Computed values

| Compound | Space group | Functional | Remark | Result |
|---|---|---|---|---|
| BaIrO4 | C2/c | DFT-PBEsol | - | unit cell volume (Z = 4) 388.0 Å³; volume per atom 16.17 Å³ |
| SrBePF | P4/nmm | DFT-r2SCAN | - | unit cell volume 130.7 Å³; number of formula units Z 2 |
| BiNaTe₂ | No. 166 | rev-vdW-DF2 | - | unit cell volume (hexagonal axes) 403.6 Å³; number of atoms in the cell 12 |
| FePd3 | P4/mmm | rVV10 | - | unit cell volume (Z = 1) 60.20 Å³; volume per atom 15.05 Å³ |
| KRbO | No. 215 | DFT-r2SCAN | - | unit cell volume 283.0 Å³; number of atoms in the cell 12; volume per atom 23.58 Å³ |
| GaCo₄ | No. 87 | DFT-r2SCAN | doubtful | unit cell volume 114.6 Å³; number of atoms in the cell 10; volume per atom 11.46 Å³ |
| Cu | No. 225 | DFT-PBEsol | - | unit cell volume 45.04 Å³; number of atoms in the cell 4 |
| Sb₅As₃ | No. 8 | PET-MAD-S 1.6 (machine-learned potential) | doubtful: it relaxed to a cell whose proportions differ from the given one's by over 8% | unit cell volume 471.6 Å³; number of atoms in the cell 16 |
| Ni₄PtCoW₆ | No. 38 | DFT-r2SCAN | - | unit cell volume 322.5 Å³; number of atoms in the cell 24 |
| SiC | No. 44 | DFT-PBEsol | - | unit cell volume (20 atoms) 211.2 Å³ |
| TlBiS2 | R-3m | HSE06+D3 | - | unit cell volume (hexagonal axes, 12 atoms) 310.1 Å³ |
| V₂SiSe₅ | No. 12 | r2SCAN+rVV10 | - | unit cell volume (Z = 16) 2843 Å³ |
| TiAlNaSe₄ | No. 82 | optB88-vdW | - | unit cell volume (Z = 2) 399.5 Å³ |
| Ba₁₁Sb₄Te₅ | No. 9 | r2SCAN+rVV10 | - | unit cell volume 3370 Å³; number of formula units Z 4 |
| ZrScAg8 | P4/m | DFT-r2SCAN | - | unit cell volume 178.2 Å³; number of atoms in the cell 10 |
| TaRuGe | Pnma | HISS | - | unit cell volume (12 atoms) 180.8 Å³ |